We ran DFT (LDA) on Al₂C (P-3m1, No. 164) and found that its volume of the conventional unit cell is 81.71 Å³ and its number of atoms in the cell is 6.